Task: estimate the r²SCAN result for B4 Ge1 O7 in Pmn21.
Answer: electron density-of-states effective mass 0.90 m_e, effective density of states in the conduction band at 300 K 2.1e+19 cm⁻³, energy of the next conduction band above the lowest one 0.54 eV, hole mass 2.1 m_e, m_dh* 2.0 m_e and effective density of states in the valence band at 300 K 7e+19 cm⁻³